Computed values

At the r2SCAN meta-GGA level, CaW2Al4 (space group No. 139) shows a net moment of 0.00 μB/formula unit. At the r2SCAN meta-GGA level, KNb3O3 (space group No. 221) shows a magnetic moment of 0.00 μB per formula unit. According to r2SCAN+rVV10, C5H11N (space group No. 14) has a magnetic moment of 0.00 μB/formula unit. According to revPBE+D3, KV4O10 (space group No. 63) (remark: in its own antiferromagnetic order) has a net magnetic moment of 0.00 μB/formula unit. According to r2SCAN meta-GGA, LaMg2TaN4 (space group No. 121) has a total magnetic moment of 0.00 μB per formula unit. According to r2SCAN+rVV10, MgGeAs2 (space group No. 122) has a magnetic moment per formula unit of 0.00 μB. At the r2SCAN meta-GGA level, La5CuAg4 (space group No. 123) shows a net magnetic moment of 0.00 μB/formula unit. At the r2SCAN meta-GGA level, TiTe (space group Fm-3m) (remark: not the ground state) shows a magnetic moment of 1.81 μB per formula unit. According to HSE06 hybrid DFT, K15Sc7Ir8O30 (space group C2/m) has a total spin moment of 0.00 μB/formula unit. According to DFT (PBEsol), Cd2Mn2SeTe3 (space group No. 156) (remark: another spin order may be lower) has a magnetic moment of 9.99 μB/formula unit. At the HSE06 hybrid DFT level, Na3NbO4 (space group C2/m) shows a magnetic moment per formula unit of 0.00 μB. At the r2SCAN meta-GGA level, Th3CSb (space group No. 63) shows a total spin moment of 0.00 μB per formula unit. At the r2SCAN+rVV10 level, SrIrAs (space group No. 198) shows a total magnetic moment per formula unit of 0.00 μB. According to DFT (PBE), kyawthuite (BiSbO4) has a magnetic moment of 0.00 μB per formula unit. At the r2SCAN+rVV10 level, CuCl (space group No. 82) shows a net moment of 0.00 μB per formula unit. According to WC, VSn4Se10 (space group No. 12) (remark: another spin order may be lower) has a net magnetic moment of 1.11 μB per formula unit.